{"formula": "Sr8Ni3N8", "sg": "C2/m, No. 12", "xc": "r²SCAN shifted to the HSE06 gap", "calculated absorption threshold measured from the band-gap energy [eV]": 0.05, "direct optical absorption onset E_onset at 10 μm⁻¹ [eV]": 2.07, "direct-transition absorption coefficient α(589 nm) [per μm]": 12, "ideal solar cell efficiency for a 0.5 μm thick absorber with direct absorption only [%]": 31.3}
{"formula": "BaIn2ThTe4", "sg": "P2/m, No. 10", "xc": "r²SCAN shifted to the HSE06 gap + SOC", "calculated absorption threshold measured from the band-gap energy [eV]": 0.86, "direct optical absorption onset E_onset at 10 μm⁻¹ [eV]": 1.93, "direct-transition absorption coefficient α(589 nm) [per μm]": 13, "ideal solar cell efficiency for a 0.5 μm thick absorber with direct absorption only [%]": 5.5}